Computed values

triclinic potassium gadolinium molybdate by r2SCAN and HSE06 -> strongest infrared line 791 cm-1, strongest infrared line's intensity 1391 km/mol, total infrared intensity 8246 km/mol, highest polar longitudinal frequency 980 cm-1
NdHO in P4/nmm by r2SCAN -> strongest infrared line 769 cm-1, strongest infrared line's intensity 1825 km/mol, total infrared intensity 5046 km/mol, highest polar longitudinal frequency 1126 cm-1
Ba3WO6 in P-1 by r2SCAN -> strongest infrared line 295 cm-1, strongest infrared line's intensity 1499 km/mol, total infrared intensity 10718 km/mol, highest polar longitudinal frequency 797 cm-1
CsMn4Cl9 in I41/a by r2SCAN+U+rVV10 and HSE06 -> strongest infrared line 202 cm-1, strongest infrared line's intensity 691 km/mol, total infrared intensity 2207 km/mol, highest polar longitudinal frequency 290 cm-1
cubic BaCaAuSb in F4̄3m, no. 216 by r2SCAN+rVV10 and r2SCAN -> strongest infrared line 116 cm-1, strongest infrared line's intensity 874 km/mol, total infrared intensity 1305 km/mol, highest polar longitudinal frequency 157 cm-1